[harmonic phonons in HSE06 (as a correction to r2SCAN's)] AlC2P in I-42d, No. 122: zero-point energy by HSE06 = 109.6 meV per atom, vibrational entropy at 298 K by HSE06 = 35.2 J/(mol K), harmonic heat capacity at 298 K by HSE06 = 54.4 J/(mol K)